First-principles data

Ba2AuTe3 (Cmcm) by r²SCAN+rVV10 -> N(E_F) with SOC 0.42 per eV per atom
barium silver gold arsenide (Ba2AgAuAs2) (P-6m2) by r²SCAN+rVV10 -> N(E_F) with SOC 0.016 per eV per atom
ordered Hf0.5Ti0.5As (P63mc) by r2SCAN meta-GGA -> N(E_F) with SOC 0.39 per eV per atom
Hf2Zr4C3P3 (C2/c) by r2SCAN meta-GGA -> N(E_F) with SOC 0.41 per eV per atom, E_coh (SOC) 6.86 eV/atom
TaIr4Al5 intermetallic (P4/mmm) by r2SCAN meta-GGA -> N(E_F) with SOC 0.17 per eV per atom, E_coh (SOC) 5.97 eV/atom
indium chromium vanadium telluride (InCr3VTe8) (R3m) by r²SCAN+rVV10 -> N(E_F) with SOC 0.21 per eV per atom
V2PdPt3 intermetallic (Cmmm) by r2SCAN meta-GGA -> N(E_F) with SOC 0.92 per eV per atom
zirconium telluride (Zr5Te) (C2/m) by r2SCAN meta-GGA -> N(E_F) with SOC 0.93 per eV per atom
ordered Hf0.5Zr0.5C (P4/mmm) by r2SCAN meta-GGA -> N(E_F) with SOC 0.13 per eV per atom, E_coh (SOC) 7.75 eV/atom
mercury vanadium chloride (HgVCl3) (P-1) by r²SCAN+U+rVV10 -> N(E_F) with SOC 0.40 per eV per atom
lead tin sulfide (Pb3Sn4S8) (C2/m) by r²SCAN+rVV10 -> N(E_F) with SOC 0.02 per eV per atom
SrZn2Sn2 (I4/mmm) by r2SCAN meta-GGA -> N(E_F) with SOC 0.22 per eV per atom
BaAu6Sn4 intermetallic (P-6) by r2SCAN meta-GGA -> N(E_F) with SOC 0.32 per eV per atom
strontium rhodium iridium antimonide (Sr2RhIr3Sb4) (P-4m2) by r2SCAN meta-GGA -> N(E_F) with SOC 0.43 per eV per atom
Ni2Sn intermetallic (P63/mmc) by r2SCAN meta-GGA -> N(E_F) with SOC 0.60 per eV per atom
yttrium gold antimonide (YAuSb) (P3m1) by r²SCAN+rVV10 -> N(E_F) with SOC 0.45 per eV per atom
Mn9Au31 intermetallic (P4/m) by r2SCAN meta-GGA -> N(E_F) with SOC 0.31 per eV per atom
La8Ir3AuTe4 (R-3m) by r²SCAN+rVV10 -> N(E_F) with SOC 0.76 per eV per atom
KPdTl (P21/m) by r2SCAN meta-GGA -> N(E_F) with SOC 0.27 per eV per atom
Ti5MnIr6 intermetallic (Immm) by r2SCAN meta-GGA -> N(E_F) with SOC 0.57 per eV per atom, E_coh (SOC) 6.29 eV/atom
Pd4AgAu2 intermetallic (P1) by r2SCAN meta-GGA -> N(E_F) with SOC 0.76 per eV per atom
Hf2FeSi2 (P4/mbm) by r2SCAN meta-GGA -> N(E_F) with SOC 0.33 per eV per atom, E_coh (SOC) 5.89 eV/atom
manganese gold antimonide (MnAu14Sb) (Amm2) by r2SCAN meta-GGA -> N(E_F) with SOC 0.31 per eV per atom
HfFeZn2 intermetallic (Cmcm) by r2SCAN meta-GGA -> N(E_F) with SOC 0.61 per eV per atom, E_coh (SOC) 3.45 eV/atom